Computed values

Au2CdSiTe4 (space group I-42m) was studied in r2SCAN meta-GGA, where its unit cell volume equals 494.4 Å³ and its number of atoms in the cell equals 16. Ti2MgO4 (space group Imm2, no. 44) was studied in r2SCAN+U, where its unit cell volume (Z = 2) equals 149.9 Å³. Within r2SCAN+rVV10, GaBaAs (space group P3m1, no. 156) is found to have a unit cell volume (Z = 1) of 84.45 Å³. BaAuAl (space group Pnma) was studied in MACE-MPA-0 (machine-learned potential), where its unit cell volume equals 354.9 Å³ and its number of formula units Z equals 4. Within DFT (PBEsol), TaNb3As2Bi2 (space group Pmm2, no. 25) is found to have a unit cell volume of 158.2 Å³, a number of formula units Z of 1 and a volume per atom of 19.78 Å³. SnHfO3 (space group R-3, no. 148) was studied in r2SCAN meta-GGA, where its unit cell volume (hexagonal axes, Z = 6) equals 540.3 Å³ and its volume per atom equals 18.01 Å³. Within MACE-MPA-0 (machine-learned potential), Au2Pd3Ca (space group Cmmm, no. 65) is found to have a unit cell volume of 234.9 Å³ and a number of atoms in the cell of 12. Within DFT (PBEsol), bct Sn (space group I4/mmm, no. 139) is found to have a unit cell volume (2 atoms) of 52.56 Å³. Within r2SCAN meta-GGA, MoWO4 (space group P-1, no. 2) is found to have a unit cell volume of 133.0 Å³ and a number of formula units Z of 2. InAsO4 (space group Cmcm, no. 63) was studied in TM, where its unit cell volume (24 atoms) equals 310.8 Å³. Within r2SCAN+D3(BJ), Zn4ScCa (space group Pmmm, no. 47) is found to have a unit cell volume of 109.9 Å³ and a number of formula units Z of 1. Within r2SCAN+rVV10, SrRbCl3 (space group Pnma, no. 62) is found to have a unit cell volume of 652.4 Å³ and a number of formula units Z of 4. Within r2SCAN meta-GGA, Re4Mg2Si5 (space group Ibam, no. 72) is found to have a unit cell volume (44 atoms) of 627.9 Å³. Within DFT (PBEsol), NbHfSrPbO6 (space group F-43m, no. 216) is found to have a unit cell volume of 537.3 Å³, a number of atoms in the cell of 40 and a volume per atom of 13.43 Å³. Cd4ZnSSe4 (space group R3m) was studied in Stillinger-Weber (force field), where its unit cell volume (hexagonal axes) equals 780.8 Å³ and its number of formula units Z equals 3. Within r2SCAN meta-GGA, ZnMn (space group I4122, no. 98) is found to have a unit cell volume of 225.9 Å³ and a number of atoms in the cell of 16. Within r2SCAN meta-GGA, Tl9Pd13 (space group P-3m1, no. 164) is found to have a unit cell volume (22 atoms) of 405.9 Å³ and a volume per atom of 18.45 Å³. Within r2SCAN+rVV10, LiScSb (space group P4/nmm) is found to have a unit cell volume (Z = 2) of 148.9 Å³ and a volume per atom of 24.82 Å³. VTiO2 (space group R-3m, no. 166) was studied in r2SCAN meta-GGA, where its unit cell volume (hexagonal axes) equals 118.6 Å³ and its number of formula units Z equals 3. Within HSE06 hybrid DFT, SrPb2Te3 (space group P-3m1) is found to have a unit cell volume of 214.2 Å³, a number of atoms in the cell of 6 and a volume per atom of 35.70 Å³. Within DFT (PBEsol), OsSbSe (space group P21/c, no. 14) is found to have a unit cell volume (Z = 4) of 238.0 Å³. Zn2Cd3Te3Se2 (space group Cm, no. 8) was studied in r2SCAN meta-GGA, where its unit cell volume equals 595.2 Å³ and its number of formula units Z equals 2. SnOsSe (space group Pmn21, no. 31) was studied in DFT (PBEsol), where its unit cell volume equals 116.2 Å³ and its number of atoms in the cell equals 6. Within DFT (PBEsol), InNb3N4 (space group Pm-3m, no. 221) is found to have a unit cell volume (Z = 1) of 88.52 Å³. Within DFT (PBE), Y2MgTe4 (space group P-6m2, no. 187) is found to have a unit cell volume of 285.5 Å³ and a number of atoms in the cell of 7. Ni2MgCa2 (space group Immm, no. 71) was studied in r2SCAN meta-GGA, where its unit cell volume (Z = 2) equals 209.0 Å³. AgGeSiP3 (space group Cc, no. 9) was studied in r2SCAN+rVV10, where its unit cell volume (Z = 4) equals 478.1 Å³. Within DFT (PBEsol), W2Mo4Si3 (space group C2, no. 5) is found to have a unit cell volume (Z = 2) of 312.3 Å³. Within r2SCAN meta-GGA, AlGaPt2Y (space group I-4m2, no. 119) is found to have a unit cell volume (Z = 2) of 184.9 Å³. Ti5N4 (space group I4/mmm) was studied in r2SCAN meta-GGA, where its unit cell volume equals 187.2 Å³ and its number of formula units Z equals 2. Within r2SCAN meta-GGA, PdSi2 (space group Fm-3m) is found to have a unit cell volume (Z = 4) of 191.8 Å³. Within r2SCAN meta-GGA, TcZr7Pb7BaO24 (space group R3, no. 146) is found to have a unit cell volume (hexagonal axes) of 1712 Å³ and a number of formula units Z of 3.